{"compound": "Sr2YTaO6", "space_group": "P21/c", "system": "Y on Sr's site, in the growth that favours it most", "method": "r²SCAN with HSE06 band edges", "remark": "further charges may be stable", "formation energy with Fermi level in mid gap [eV]": -0.88}
{"compound": "Bi3In5S12", "space_group": "C2/m", "system": "interstitial In, in the growth that favours it most", "method": "r²SCAN with HSE06 band edges", "remark": "further charges may be stable", "formation energy with Fermi level in mid gap [eV]": -0.15}
{"compound": "orthorhombic AlHg2CuTe4", "space_group": "Pmn2_1", "system": "Te vacancy (V_Te), 2a site at x = 0, y = 0.14, z = 0.65, growth conditions giving the lowest defect formation energy", "method": "r²SCAN+rVV10 with HSE06 band edges", "formation energy with Fermi level in mid gap [eV]": 1.34}
{"compound": "stannite SnCdAg2S4", "system": "Sn vacancy (V_Sn), Δμ at the growth limit of lowest defect ΔH_f", "method": "r²SCAN+rVV10 with HSE06 band edges", "remark": "further charges may be stable", "formation energy with Fermi level in mid gap [eV]": 2.79}
{"compound": "monoclinic MgSiAsP", "space_group": "Cc", "system": "P vacancy (V_P), Δμ at the growth limit of lowest defect ΔH_f", "method": "r²SCAN with HSE06 band edges", "remark": "further charges may be stable", "formation energy with Fermi level in mid gap [eV]": 2.77}
{"compound": "Ca3TeO6", "space_group": "P21/c", "system": "Cl on O's site, site 4e at 0.26 0.73 0.43, in the growth that favours it most", "method": "r²SCAN with HSE06 band edges", "formation energy with Fermi level in mid gap [eV]": 2.25}
{"compound": "La4Bi2S9", "space_group": "Pnma", "system": "N on S's site, site 4c at 0.44 0.25 0.21, in the growth that favours it most", "method": "r²SCAN+rVV10 with HSE06 band edges", "formation energy with Fermi level in mid gap [eV]": 3.03}
{"compound": "Ca3Al2O6", "space_group": "I4/mmm", "system": "Mg on Al's site, in the growth that favours it most", "method": "r²SCAN with HSE06 band edges", "remark": "further charges may be stable", "formation energy with Fermi level in mid gap [eV]": -0.28}
{"compound": "rhombohedral In4CdAs4Se", "space_group": "R3m", "system": "N replacing Se (N_Se), Δμ at the growth limit of lowest defect ΔH_f", "method": "r²SCAN+rVV10 with HSE06 band edges", "formation energy with Fermi level in mid gap [eV]": 2.31}
{"compound": "SrZr4(PO4)6", "space_group": "R-3", "system": "Cl on O's site, site 18f at 0.06 0.22 0.4, in the growth that favours it most", "method": "r²SCAN with HSE06 band edges", "formation energy with Fermi level in mid gap [eV]": 0.97}
{"compound": "tetragonal Hg2CuBS4", "space_group": "I-4", "system": "S vacancy (V_S), Δμ at the growth limit of lowest defect ΔH_f", "method": "r²SCAN with HSE06 band edges", "remark": "further charges may be stable", "formation energy with Fermi level in mid gap [eV]": 0.49}
{"compound": "monoclinic GeNb2Te4", "space_group": "P2_1/c", "system": "N replacing Te (N_Te), at (0.37, 0.74, 0.12), Wyckoff 4e, for the growth condition that minimizes the defect's E_f", "method": "r²SCAN+rVV10 with HSE06 band edges", "formation energy with Fermi level in mid gap [eV]": 2.72}
{"compound": "cubic Bi4Au3Y3", "space_group": "I-43d", "system": "native Bi interstitial (Bi_i), Δμ at the growth limit of lowest defect ΔH_f", "method": "r²SCAN+rVV10 with HSE06 band edges", "remark": "further charges may be stable", "formation energy with Fermi level in mid gap [eV]": 2.61}
{"compound": "tetragonal Bi2DyO4I", "space_group": "P4/mmm", "system": "I vacancy (V_I), Δμ at the growth limit of lowest defect ΔH_f", "method": "r²SCAN with HSE06 band edges", "formation energy with Fermi level in mid gap [eV]": -0.73}
{"compound": "triclinic ScPSe3S", "space_group": "P-1", "system": "native S interstitial (S_i), Δμ at the growth limit of lowest defect ΔH_f", "method": "r²SCAN+rVV10 with HSE06 band edges", "remark": "further charges may be stable", "formation energy with Fermi level in mid gap [eV]": 1.19}
{"compound": "Re6Se7I4", "space_group": "R3c", "system": "Br on I's site, site 6a at 0 0 0.14, in equilibrium with the phases into which the crystal would decompose", "method": "r²SCAN+rVV10 with HSE06 band edges", "formation energy with Fermi level in mid gap [eV]": 0.29}